Computed values

r²SCAN+rVV10 gives KSiTe2 (space group No. 121) a cell volume V of 1324 Å³ and a number of atoms in the cell of 32. r2SCAN predicts that Ca2TlInBr5Cl (space group No. 1) has a cell volume of 342.4 Å³ and a number of formula units Z of 1. PBEsol predicts that Ag4In4Se5S3 (space group No. 1) has a cell volume of 415.1 Å³ and a number of formula units Z of 1. r²SCAN+rVV10 predicts that lanthanum monosilicide (LaSi) (space group No. 141) has a unit-cell volume of 411.7 Å³, a number of atoms in the cell of 16 and a volume per atom of 25.73 Å³. r2SCAN predicts that TiAgGa2 (space group No. 123) has a volume of the conventional unit cell of 63.55 Å³, a number of formula units Z of 1 and a volume per atom of 15.89 Å³. r2SCAN gives Ga8C (space group P21/c) a cell volume (Z = 8) of 1355 Å³. HSE06 predicts that CeSn7O16 (space group Fmmm) has a unit-cell volume of 1196 Å³ and a number of atoms in the cell of 96. PET-OMat-S (machine-learned potential) predicts that Cu2MnGeS4 (space group No. 121) has a cell volume (16 atoms) of 307.9 Å³. r²SCAN+rVV10 gives EuGa2Te4 (space group No. 66) a unit cell volume of 892.6 Å³ and a number of formula units Z of 4. LDA gives Mg2Hg2Se3S (space group No. 6) a cell volume V of 201.7 Å³ and a number of formula units Z of 1. MACE-MPA-0 (machine-learned potential) predicts that YIr2GeP (space group I4mm) has a conventional cell volume (10 atoms) of 167.1 Å³. PET-OMat-S (machine-learned potential) gives ZnSnBi2 (space group No. 122) a volume of the unit cell of 581.6 Å³, a number of atoms in the cell of 16 and a volume per atom of 36.35 Å³. r2SCAN predicts that Mg2RhGa (space group F-43m) has a cell volume (16 atoms) of 250.9 Å³. r²SCAN+rVV10 predicts that CuUI6 (space group No. 5) has a unit cell volume (Z = 2) of 624.2 Å³. r2SCAN gives Hf3Ge2 (space group No. 127) a cell volume V of 187.0 Å³ and a number of formula units Z of 2. HSE06 predicts that HfTiNi2Si2 (space group R3m) has a unit cell volume (hexagonal axes) of 267.5 Å³ and a number of atoms in the cell of 18. PBE gives Mg2Ho3V6 (space group No. 229) a cell volume V of 856.7 Å³ and a number of formula units Z of 4. r²SCAN0+SOC gives SbInF6 (space group No. 148) a cell volume V (hexagonal axes, Z = 3) of 414.3 Å³. HSEsol predicts that Nb2Pt2Ag5Pd3 (space group No. 8) has a unit cell volume (Z = 2) of 377.2 Å³ and a volume per atom of 15.72 Å³. r2SCAN gives Ni3ZnGaGe (space group P-6m2) a conventional cell volume (Z = 1) of 82.98 Å³. r²SCAN+rVV10 predicts that Sc2CCl2 (space group No. 166) has a cell volume V (hexagonal axes) of 269.7 Å³, a number of formula units Z of 3 and a volume per atom of 17.98 Å³. PBE gives germanium(IV) oxide (GeO2) (space group No. 20) a unit cell volume of 407.2 Å³ and a number of atoms in the cell of 24. rev-vdW-DF2 predicts that WO3 (space group P4/nmm) has a unit cell volume (Z = 2) of 111.1 Å³. SevenNet-0 (machine-learned potential) predicts that Au3Pd2Cu2Al2 (space group No. 156) has a cell volume of 137.8 Å³, a number of formula units Z of 1 and a volume per atom of 15.32 Å³. r²SCAN+rVV10 predicts that NiRh2Se4 (space group No. 12) has a cell volume (Z = 2) of 252.4 Å³. RPBE gives K2ClBr (space group No. 123) a volume of the unit cell of 153.7 Å³ and a number of formula units Z of 1. GFN1-xTB (tight binding) gives GaAs (space group R-3m) a cell volume V (hexagonal axes) of 305.5 Å³ and a number of atoms in the cell of 12. PBE predicts that Rb2LiAlSb2 (space group No. 72) has a unit cell volume (24 atoms) of 793.9 Å³ and a volume per atom of 33.08 Å³. LDA gives CuAu-type CGSe a unit-cell volume (Z = 1) of 83.89 Å³. r2SCAN predicts that TlLaSe4 (space group P4/nbm) has a volume of the conventional unit cell (12 atoms) of 348.8 Å³. HSE06 gives Na3LuTiO5 (space group No. 12) a unit cell volume of 475.2 Å³ and a number of formula units Z of 4. r²SCAN+U predicts that Na2Ni3F8 (space group C2/m) has a unit cell volume (Z = 2) of 326.8 Å³ and a volume per atom of 12.57 Å³.